DFT results

[PET-OMat-S (machine-learned potential)] chromium titanium aluminum carbide (TiCr2AlC2) (P63/mmc): V/N = 11.0 A^3/atom
[r2SCAN+rVV10] BaMn2Se3 (Cmcm): energy above the convex hull = 26 meV atom⁻¹, E_coh per atom = 4.29 eV/atom, mass density = 5.42 g/cm^3
[r2SCAN meta-GGA] Pu3PbH (Pm-3m): μ_Pu = 4.84 μB, μ_Pb = -0.25 μB, μ_H = 0.14 μB
[r2SCAN meta-GGA] Zr5Ir3 (P63/mcm): rms atomic displacement of zirconium per Cartesian direction at 0 K = 0.038 Å, rms atomic displacement of iridium per Cartesian direction at 0 K = 0.032 Å